Simulation summary

| crystal | space group | case | functional | result |
|---|---|---|---|---|
| Sr3Hg2P4 | C2/m | - | r²SCAN+rVV10 | atomic volume 24.4 A^3/atom |
| tetragonal CsMg<sub>2</sub>Cd<sub>2</sub>As<sub>3</sub> | P-4m2 | Ba replacing Cs, 1 in 4 | optB88-vdW | calculated width of the largest electronic gap close to E<sub>F</sub> 0.553 eV; calculated E<sub>LUMO</sub> − E<sub>HOMO</sub> 0.000 eV |